According to r2SCAN, La2GeSi3 (Fmmm) has an energy above hull of 51 meV/atom, a cohesive energy of 4.96 eV/atom, a states at Fermi level of 0.66 per eV per atom, an unenhanced Sommerfeld coefficient of 9.30 mJ/(mol K²) and a density of 5.39 g/cm³.
At the r2SCAN level, Al₂Pd₂La (P4/nmm) shows an energy above hull of 0.0 meV/atom, a cohesive energy of 4.75 eV/atom, a states at Fermi level of 0.71 per eV per atom, an unenhanced Sommerfeld coefficient of 8.35 mJ/(mol K²) and a density of 6.83 g/cm³.
At the r2SCAN+rVV10 level, KIrCl6 (F-43m) shows an energy above hull of 44 meV/atom, a cohesive energy of 3.07 eV/atom, a states at Fermi level of 0.63 per eV per atom, an unenhanced Sommerfeld coefficient of 11.92 mJ/(mol K²), a density of 3.40 g/cm³ and a formation energy with spin-orbit coupling of -1.043 eV/atom.
According to r2SCAN, Sc₂CO (C2/c) has an energy above hull of 11 meV/atom, a cohesive energy of 6.76 eV/atom, a states at Fermi level of 0.03 per eV per atom, an unenhanced Sommerfeld coefficient of 0.24 mJ/(mol K²) and a density of 4.10 g/cm³.
According to r2SCAN, Au₃Cu₄Pd₄ (Immm) has an energy above hull of 38 meV/atom, a cohesive energy of 3.94 eV/atom, a states at Fermi level of 0.28 per eV per atom, an unenhanced Sommerfeld coefficient of 7.3 mJ/(mol K²), a density of 13.25 g/cm³ and a formation energy with spin-orbit coupling of -0.105 eV/atom.
At the r2SCAN level, ScAgZnIn (F-43m) shows an energy above hull of 53 meV/atom, a cohesive energy of 3.00 eV/atom, a states at Fermi level of 0.31 per eV per atom, an unenhanced Sommerfeld coefficient of 2.96 mJ/(mol K²) and a density of 7.46 g/cm³.
According to r2SCAN, InV₂C (P6₃/mmc) has an energy above hull of 0.0 meV/atom, a cohesive energy of 5.28 eV/atom, a states at Fermi level of 0.60 per eV per atom, an unenhanced Sommerfeld coefficient of 5.64 mJ/(mol K²) and a density of 7.17 g/cm³.
At the r2SCAN level, ZnCoSb (F4̄3m) shows an energy above hull of 113 meV/atom, a cohesive energy of 2.90 eV/atom, a states at Fermi level of 0.68 per eV per atom, an unenhanced Sommerfeld coefficient of 4.83 mJ/(mol K²), a density of 8.18 g/cm³ and a formation energy with spin-orbit coupling of 0.013 eV/atom.